Simulation summary

## CaPdP [P-6m2]
DFT-r2SCAN results
computed band gap E$_g$: 0.00 eV

## Bi$_2$W$_3$O$_{16}$Te$_2$ [C2/c]
DFT-HSE06 results
computed band gap E$_g$: 4.21 eV

## C16H11BrO [P21/c], at 1.5 GPa
HISS results
computed band gap E$_g$: 2.78 eV

## Hf$_4$ZrSe$_{10}$ (hafnium zirconium selenide) [C2/m], sheet, 1L
GW (G0W0 from r2SCAN) results
computed band gap E$_g$: 1.87 eV